## VGaO4 in Cmcm, No. 63, vanadium-site vacancy (v_V)
hybrid DFT (HSE06) results
remark: further charges may be stable
charge-state transition level (−/2−) referenced to the VBM: 2.90 eV
charge-state transition level (−/2−) under the CBM: 1.86 eV
charge-state transition level (2−/3−) referenced to the VBM: 4.54 eV
charge-state transition level (2−/3−) under the CBM: 0.23 eV

## Al2Si2O7 in C2/c, N on O's site, site 8f at 0.22 0.27 0.37
r2SCAN with HSE06 band edges results
remark: further charges may be stable
0–0 transition energy for electron capture starting from charge state 0: 4.21 eV
Franck–Condon relaxation energy on electron trapping by the 0 charge state: 1.38 eV
mean phonon energy Eph for capture of an electron by the 0 charge state: 90 meV
lower bound to the Huang-Rhys S factor for electron capture at a centre in charge state 0: 15.3
configuration-coordinate crossing-point barrier for electron capture by the 0 charge state: 1.45 eV
vertical emission energy for radiative electron capture by the 0 state: 2.83 eV

## Tm3PrS6 in P2_1/m, No. 11
DFT (r2SCAN) results
electron polaron coupling constant α: 1.50
binding energy of the electron polaron: 57 meV
electron-polaron mass m_pol: 0.91 m0
Fröhlich coupling constant α for holes: 1.62
polaron binding energy for holes: 62 meV
hole-polaron mass m_pol: 1.0 m0

## TaAg3SSe3 in R3m, No. 160, +2% equibiaxial strain in (11-20)
hybrid DFT (HSE06) results
calculated lowest direct bandgap: 3.018 eV
hole effective mass (harmonic mean over directions): 0.726 m0
energy relative to the unstrained structure: 2.476 meV per atom
direction-averaged in-plane stress σip (positive for tension): 0.658 GPa